First-principles data

Formula  Symmetry  Method  Result
Co3Al3Cr2O12  R3  r2SCAN+U  unit cell volume (hexagonal axes, 60 atoms) 530.4 Å³
K2TlCrF6  Fm-3m  PBE+U  unit cell volume (Z = 4) 759.6 Å³